First-principles data

Q: What does GGA-PBEsol give for YMnFe4 in F-43m?
A: The lowest principal resistivity ρ_min at room temperature (phonon scattering only) is 34.22 micro-ohm cm, the average transport spin polarization P (phonon scattering only) is 4 %, the unsigned mean current spin polarisation with phonon scattering alone is 4 % and the highest spin polarisation of the phonon-limited conductivity along any direction is 4 %.

Task: estimate the GGA-PBEsol result for Co4MnVGe2 in I4_1/amd, #141.
Answer: lowest principal resistivity ρ_min at room temperature (phonon scattering only) 162.07 micro-ohm cm, average transport spin polarization P (phonon scattering only) 100 %, unsigned mean current spin polarisation with phonon scattering alone 100 % and highest spin polarisation of the phonon-limited conductivity along any direction 100 %

Task: estimate the GGA-PBEsol result for Tc2VSi in Fm-3m, #225.
Answer: lowest principal resistivity ρ_min at room temperature (phonon scattering only) 14.34 micro-ohm cm, electrical resistivity anisotropy ratio (max/min) 1.00, phonon-limited electrical resistivity at 77 K from the Ziman formula 1.50 micro-ohm cm, phonon-limited TCR at room temperature 0.387 % per K, τ_Drude(300 K) 13.3 fs and ħω_p (PBEsol) 5.07 eV

Task: estimate the GGA-PBEsol result for NaCl-type dysprosium antimonide.
Answer: lowest principal resistivity ρ_min at room temperature (phonon scattering only) 18.12 micro-ohm cm, electrical resistivity anisotropy ratio (max/min) 1.00, phonon-limited electrical resistivity at 77 K from the Ziman formula 3.16 micro-ohm cm, phonon-limited TCR at room temperature 0.353 % per K, τ_Drude(300 K) 33.3 fs and ħω_p (PBEsol) 2.85 eV

Task: estimate the r²SCAN result for AlB2-type yttrium diboride (spin-orbit: if heavy).
Answer: lowest principal resistivity ρ_min at room temperature (phonon scattering only) 14.10 micro-ohm cm, electrical resistivity anisotropy ratio (max/min) 1.11, electrical resistivity due to phonon scattering at 77 K in the Ziman approximation, using r2SCAN with any correction for spin-orbit interaction 1.00 micro-ohm cm, d ln ρ_e-ph/dT at room temperature (r2SCAN, SOC-corrected where applicable) 0.481 % per K, Drude relaxation time at room temperature (r2SCAN, with any spin-orbit correction) 12.4 fs and r2SCAN plasma energy including any spin-orbit correction 5.21 eV